Simulation summary

1. Ag3CrCl2F6 (C2/m): r2SCAN+U field gradient Vzz (Cr) -2.38 ×10²¹ V/m², field gradient's asymmetry (Cr) 0.14, quadrupole coupling size (Cr) 8.63 MHz, highest NQR line (Cr) 4.33 MHz, field gradient Vzz (Cl) 12.1 ×10²¹ V/m², field gradient's asymmetry (Cl) 0.84
2. rhombohedral Ba4Mn3HfO12 (No. 166): r2SCAN+U largest spin moment within a sphere 2.57 μB
3. CsCl-type ScCd, (111) surface, Sc termination above Cd: DFT (r2SCAN) work function 2.9 eV
4. MgZnSn2 (P4/mmm): DFT (r2SCAN) theoretical band gap with spin-orbit coupling 0.00 eV